compound  symmetry  theory  remark  result
Hf1 Se4 Sr2  #139  SevenNet-l3i5 (machine-learned potential)  -  unit cell volume 418.9 Å³; number of atoms in the cell 14
Au1 Li1 Sn1  #194  r2SCAN  -  unit cell volume 116.1 Å³; number of atoms in the cell 6
Sr2AlNbO6  I4/m  optPBE-vdW  doubtful  unit cell volume 242.6 Å³; number of formula units Z 2
As1 Mn1 Sn1  #70  PBE  -  unit cell volume 869.8 Å³; number of atoms in the cell 48
S3 Se1 Te3 Y4  #5  r2SCAN  -  unit cell volume (Z = 2) 626.4 Å³
BaPoO3  Pm-3m  r2SCAN+rVV10  -  unit cell volume 85.15 Å³; number of formula units Z 1; volume per atom 17.03 Å³
As1 Pu5 S4  #87  r2SCAN  -  unit cell volume (20 atoms) 471.0 Å³
La2 O6 S1  #121  r2SCAN  -  unit cell volume 267.5 Å³; number of atoms in the cell 18
Al1 Ga2 Sb3  #186  AM05  -  unit cell volume 347.9 Å³; number of atoms in the cell 12
Ni2AuIn  P4/mmm  LDA  -  unit cell volume 55.04 Å³; number of atoms in the cell 4
Al2 As1 P1  #160  PBEsol  -  unit cell volume (hexagonal axes) 259.9 Å³; number of formula units Z 3
Al2 Au2 Y1  #139  LDA  -  unit cell volume (Z = 2) 189.1 Å³
TaTiGe2Si2  Amm2  r2SCAN+SOC  -  unit cell volume 182.1 Å³; number of formula units Z 2
NiAs-type FeTe  -  PBEsol  -  unit cell volume 69.28 Å³; number of atoms in the cell 4
Br1 Ga1 H7 N1  #186  HSE06+D3  -  unit cell volume 276.0 Å³; number of atoms in the cell 20; volume per atom 13.80 Å³
Gd1 Pt1 Si1  #194  r2SCAN  -  unit cell volume 122.7 Å³; number of formula units Z 2; volume per atom 20.45 Å³